Computed values

Ca2Ce3PuN6 [C2/m, #12] was studied in r2SCAN, where its Ca-3d N(E_F) per eV per Ca atom equals 0.13, its Ce-5d N(E_F) per eV per Ce atom equals 0.16, its Ce-4f N(E_F) per eV per Ce atom equals 1.86, its Pu-6d N(E_F) per eV per Pu atom equals 0.15, its Pu-5f N(E_F) per eV per Pu atom equals 2.85 and its N-2p N(E_F) per eV per N atom equals 0.030.
Within HSE06, In3TiSn2O6 [C2/c, #15] is found to have a net spin moment of 0.08 μB/atom.